{"formula": "Cs2K2O", "sg": "Cmcm", "case": "wavelength: 633, thickness: 10", "xc": "DFT (r2SCAN)", "a* (+ red, − green)": 7, "color coordinate b*": 27, "C*": 28, "solar absorptance of a flat surface [%]": 66, "visible light transmission (VLT) at 10 nm film thickness [%]": 83, "spectral width of the hyperbolic region [eV]": 0.00}